{"formula": "cobalt monophosphide", "sg": "Fm3̄m", "xc": "r2SCAN", "unit cell volume (Z = 4) [Å³]": 97.39}